Computed values

compound; symmetry; theory; remark; total magnetic moment per atom [Bohr magnetons per atom]
BaSi3P2S4; No. 1; r²SCAN+rVV10; -; 0.00
CaNb2O4; No. 7; DFT (r2SCAN); -; 0.00
pyrite-type rhodium diselenide; -; DFT (r2SCAN); -; 0.00
Fe3Cr3O8; No. 51; r²SCAN+U; -; 0.43
Cu3AsS4; Pmn21; DFT (r2SCAN); -; 0.00
RbKS; No. 62; DFT (r2SCAN); -; 0.00
Fe5Nb2O12; R3; r²SCAN+rVV10; -; 0.21
ordered Cs2GeI0.5Cl3.5; No. 8; r²SCAN+rVV10; -; 0.00
Sc3NiPt3; No. 148; DFT (r2SCAN); -; 0.00
CuIn2Ge2P5; C2; DFT (r2SCAN); -; 0.00
Tc2Rh; No. 63; DFT (r2SCAN); -; 0.00
Rb2MnCr2Te5; P3m1; r²SCAN+rVV10; the magnetic order is undecided; 1.10
PdAg15H2; No. 139; DFT (r2SCAN); -; 0.00
molybdenum(III) fluoride; No. 167; DFT-PBE; -; 0.00
TiNb2O3; No. 123; DFT (r2SCAN); -; 0.00
ZnNiTcO4; No. 44; r²SCAN+U; -; 0.00
PbInSnTe3; No. 156; r²SCAN+rVV10; -; 0.00
CaSeO2; No. 1; optB86b-vdW; -; 0.00
K6Cu2SnAs4; No. 23; DFT (r2SCAN); -; 0.00
LaBi2Te2F2; No. 166; r²SCAN+rVV10; -; 0.00
PtTiS4; No. 164; r²SCAN+D4; -; 0.00
Rb2NaCoO4; No. 121; DFT-PBE; -; 0.00
palladium(III) chloride; No. 148; r²SCAN+rVV10; -; 0.00
PH4Cl; No. 129; r²SCAN+D4; -; 0.00
Y2C6Sb; No. 164; r²SCAN+rVV10; -; 0.00
germanium diphosphide; No. 12; DFT (r2SCAN); -; 0.00
NiZrF6; No. 225; DFT (r2SCAN); -; 0.00
titanium dodecaberyllide; No. 139; DFT (r2SCAN); -; 0.00
Mn3NiH; No. 115; DFT (r2SCAN); -; 0.00
CsAgO2; Cmcm; r²SCAN+rVV10; -; 0.00
ordered Cs0.5Rb0.5Au; No. 225; DFT-PBE; -; 0.00
LaZn2; Imma; DFT-PBE; -; 0.00